DFT results

r2SCAN+rVV10 run on AuP10 (space group P-1), (011) surface, ending in P over 3 P, from the bulk band edges finished: surface ionization energy = 5.06 eV
r2SCAN+rVV10 run on K3SbSe3 (space group P213), (110) surface, ending in Se over K, from the bulk band edges finished: surface ionization energy = 5.14 eV
HSE06 run on LaTaON₂ (space group Fmmm), (001) surface, TaON-terminated, with LaN beneath, from the bulk band edges finished: surface ionization energy = 5.66 eV
r²SCAN run on copper titanium selenide Cu₄TiSe₄ (space group I-42m), (101) surface, terminated by half a plane of Cu, with Se, Cu, Se and CuTi beneath, from the bulk band edges finished: surface ionization energy = 4.87 eV
r2SCAN+rVV10 run on neodymium silver chloride NdAgCl₄ (space group P-1), (010) surface (remark: 4f levels left out) finished: surface ionization energy = 7.16 eV
HSE06 run on ScMoO₄F (space group C2/m), (110) surface, 10.5 Å film finished: surface ionization energy = 9.85 eV
r²SCAN run on Ge3Si13 (space group P1), (12-1) surface, ending in Ge2Si6 over GeSi7, from the bulk band edges finished: surface ionization energy = 5.05 eV
HSE06 run on Ba₂MnTeO₆ (space group Fm-3m), (110) surface, terminated by 2 O, with Ba₂MnTeO₂ beneath, from the bulk band edges finished: surface ionization energy = 5.76 eV